- Si3Ge (P-4m2): DFT (PBEsol) volume of the unit cell (4 atoms) 82.56 Å³, volume per atom 20.64 Å³
- orthorhombic Cs7PdP (Cmcm): r2SCAN meta-GGA unit cell volume (36 atoms) 3097 Å³
- La2Cu3Ga5 (P4mm): r2SCAN meta-GGA unit-cell volume 187.1 Å³, number of atoms in the cell 10
- MoRu4Co3 (Cmm2): r2SCAN meta-GGA unit cell volume (Z = 2) 204.5 Å³, volume per atom 12.78 Å³
- tetragonal SrRu2GeAs (I4mm): r2SCAN+SOC conventional cell volume 192.2 Å³, number of formula units Z 2
- tetragonal CSi9 (I-4): SevenNet-l3i5 (machine-learned potential) cell volume V (Z = 2) 366.4 Å³
- monoclinic Pb2O(OH)I (C2/m): r2SCAN+rVV10 cell volume (Z = 4) 597.8 Å³
- dhcp palladium: DFT (PBEsol) volume of the conventional unit cell 58.31 Å³, number of atoms in the cell 4
- monoclinic Ba2Pd6ZnSn (C2/m): r2SCAN meta-GGA volume of the unit cell 455.6 Å³, number of formula units Z 2, volume per atom 22.78 Å³
- orthorhombic BaPdAs2 (Cmcm): HSE06 hybrid DFT volume of the conventional unit cell 372.9 Å³, number of atoms in the cell 16
- orthorhombic Ag2GeTe3 (Cmc21): HSE06+D3 cell volume V (24 atoms) 713.5 Å³
- monoclinic lead aluminate (Cm): DFT (PBE) unit cell volume 217.7 Å³, number of atoms in the cell 14
- orthorhombic BaCaHfZrO6 (Pmmm): DFT (PBEsol) cell volume 140.6 Å³, number of formula units Z 1, volume per atom 14.06 Å³
- VMnAs (P-62m): DFT-LDA unit cell volume 110.9 Å³, number of atoms in the cell 9
- C15 TaV2 (Fd-3m): r2SCAN meta-GGA unit cell volume 357.8 Å³, number of atoms in the cell 24
- Y3Ni7P4 (C2/m): r2SCAN meta-GGA unit cell volume (28 atoms) 390.9 Å³, volume per atom 13.96 Å³
- triclinic MnGa2SO3 (P1): r2SCAN meta-GGA (remark: not the ground state) volume of the conventional unit cell 106.1 Å³, number of atoms in the cell 7
- rhombohedral La2CoSn (R3m): HSE06 hybrid DFT cell volume V (hexagonal axes) 325.3 Å³, number of atoms in the cell 12, volume per atom 27.11 Å³
- monoclinic Nb4Pd9Pt3 (Cm): r2SCAN meta-GGA unit cell volume (32 atoms) 492.8 Å³, volume per atom 15.40 Å³
- rhombohedral MgIn (R-3m): r2SCAN meta-GGA volume of the unit cell (hexagonal axes) 139.8 Å³, number of atoms in the cell 6, volume per atom 23.30 Å³
- monoclinic Ba2N2At (C2/c): r2SCAN+rVV10 unit cell volume (20 atoms) 552.4 Å³
- monoclinic Sc2InN3 (C2/m): PET-OMat-S (machine-learned potential) unit-cell volume 288.7 Å³, number of formula units Z 4
- K3CoO3Br (P63/m): r2SCAN+U+rVV10 volume of the unit cell 327.4 Å³, number of atoms in the cell 16
- Ag3Ni3TeO8 (C2/m): r2SCAN meta-GGA unit cell volume 387.3 Å³, number of formula units Z 2, volume per atom 12.91 Å³
- BaThBr6 (Pmma): r2SCAN+rVV10 unit cell volume (16 atoms) 496.6 Å³
- Re3SiAs6 (R-3m): r2SCAN+rVV10 conventional cell volume (hexagonal axes, 60 atoms) 988.2 Å³, volume per atom 16.47 Å³
- monoclinic Li3NiPd12B2 (Cm): r2SCAN meta-GGA conventional cell volume (Z = 2) 503.6 Å³
- Cd4HgTeSSe3 (Pm): Stillinger-Weber (force field) volume of the conventional unit cell (20 atoms) 566.8 Å³, volume per atom 28.34 Å³
- orthorhombic vanadium monoselenide (Cmcm): r2SCAN meta-GGA cell volume (Z = 4) 147.6 Å³
- In2Al5PAs6 (Cm): PET-OMAD-S (machine-learned potential) unit cell volume 668.7 Å³, number of atoms in the cell 28
- Hf3ZrO (Cm): r2SCAN meta-GGA unit cell volume 371.6 Å³, number of atoms in the cell 20
- cubic Ni2InSb (Fm-3m): MACE-MPA-0 (machine-learned potential) unit-cell volume 262.3 Å³, number of formula units Z 4